Calculated properties

compound & space group & system & functional & oxygen vacancy energy E$_{vac}$ with the random-phase approximation (RPA) correction [eV] \\
\hline
defect pyrochlore CsTaTeO$_{6}$ & No. 74 & neutral O vacancy & r2SCAN with the RPA's correction & 2.66 \\